DFT results

Cu2RbCs3P2 in Pm, monoclinic, neutral Rb vacancy (V_Rb), 32-atom supercell; AM05 (remark: doubtful: the moment doesn't fit the electron count, so bands are partly filled on this k-mesh); net magnetic moment of the simulation cell (spin only) 0.717 μ_B; largest local spin magnetic moment μ_spin 0.089 μ_B
IrS2O8 in C2/m, monoclinic, N on the O site (N_O) (site 1 of 3), substituted fraction x = 1/24; rVV10; net magnetic moment of the simulation cell (spin only) 2 μ_B; largest local spin magnetic moment μ_spin 0.473 μ_B